Calculated properties

1. monoclinic Zn3Mo2O9 (10-2) with a tetragonal TaO2 (110) overlayer: r²SCAN+rVV10 shortest film–substrate distance 1.89 angstrom, potential step due to the interface dipole 0.03 eV
2. rhombohedral RaPdCl6 (R-3m): DFT (PBEsol) formation enthalpy -1.25 eV per atom
3. monoclinic BaAg2SiTe2S2 (C2): r²SCAN+rVV10 shifted to the HSE06 gap calculated absorption onset relative to the band gap 0.87 eV, direct absorption onset at α = 10 μm⁻¹ 2.96 eV, direct optical absorption coefficient α at λ = 589 nm 0.27 per μm, limiting efficiency of a 0.5-micrometre-thick solar cell based on the direct absorption spectrum 11.2 %
4. cubic TiRhCuPb (F-43m): MACE-MPA-0 (machine-learned potential) formation enthalpy -0.13 eV per atom